Task: estimate the PET-OMat-S (machine-learned potential) result for SnGe (P-6m2, No. 187).
Answer: cell volume V 242.7 Å³, number of formula units Z 4 and volume per atom 30.33 Å³

Q: What does r2SCAN+rVV10 give for Na2AuCoO4 (Cm, No. 8)?
A: The cell volume V is 214.5 Å³ and the number of atoms in the cell is 16.